revPBE gives HfO2 (hafnium dioxide) (#152) a unit-cell volume (Z = 3) of 223.9 Å³. r²SCAN predicts that Nb3Re2N4 (#194) has a cell volume V of 198.7 Å³ and a number of formula units Z of 2. LDA predicts that WO2F2 (tungsten difluoride dioxide) (#26) has a unit cell volume (Z = 2) of 183.9 Å³ and a volume per atom of 18.39 Å³. PET-OMat-S (machine-learned potential) predicts that hexagonal close-packed niobium metal has a unit cell volume of 37.71 Å³ and a number of atoms in the cell of 2. PET-OMat-S (machine-learned potential) gives Hf2Nb2CrN5 (#139) a unit cell volume (20 atoms) of 219.5 Å³. r²SCAN gives Fe3Ge (#139) a cell volume of 97.52 Å³ and a number of atoms in the cell of 8. r2SCAN+rVV10 predicts that SnOS (P-3) has a volume of the conventional unit cell of 1326 Å³ and a number of formula units Z of 24. LDA gives LaYScAlO6 (R3) a unit cell volume (hexagonal axes, 30 atoms) of 358.5 Å³. r2SCAN+rVV10 predicts that K2AgSb (#63) has a unit-cell volume (16 atoms) of 533.3 Å³. SevenNet-0 (machine-learned potential) predicts that Hf2SnGeO8 (#59) has a unit cell volume of 287.4 Å³, a number of formula units Z of 2 and a volume per atom of 11.98 Å³. r²SCAN predicts that Sm3WO6(BO3) (#173) has a unit cell volume (Z = 2) of 349.7 Å³. PBEsol gives In2BiSbS4 (#10) a cell volume (8 atoms) of 193.4 Å³. r²SCAN gives YbAu (#63) a unit-cell volume (8 atoms) of 192.1 Å³. r2SCANh gives Lu2SeF4 (#136) a cell volume of 187.2 Å³ and a number of atoms in the cell of 14. LAK predicts that Ca2HfZrO6 (Fm-3m) has a cell volume of 557.3 Å³ and a number of atoms in the cell of 40. MACE-MPA-0 (machine-learned potential) predicts that Li2AgCu2Cl5 (#12) has a volume of the unit cell (20 atoms) of 477.0 Å³. PBEsol gives SrGaSiH (#156) a unit cell volume of 73.08 Å³ and a number of formula units Z of 1. WC gives Mg2CdHgTe4 (I-4) a unit cell volume of 547.1 Å³ and a number of atoms in the cell of 16. GFN1-xTB (tight binding) gives InAs (indium(III) arsenide) (#136) a unit-cell volume of 239.3 Å³, a number of formula units Z of 4 and a volume per atom of 29.92 Å³. r²SCAN predicts that SrPt4Bi (F-43m) has a unit-cell volume (Z = 4) of 466.6 Å³ and a volume per atom of 19.44 Å³. MS-B86bl predicts that HfTi3Zr4N2 (#69) has a volume of the unit cell of 678.9 Å³ and a number of formula units Z of 4. PBE+D3 predicts that zinc-blende cuprous bromide has a conventional cell volume (Z = 4) of 178.1 Å³. r²SCAN predicts that Ta2Mo2Ge3Si5 (Amm2) has a cell volume of 349.7 Å³ and a number of formula units Z of 2. PBEsol predicts that In3S4 (Cmmm) has a volume of the conventional unit cell of 312.0 Å³ and a number of formula units Z of 2.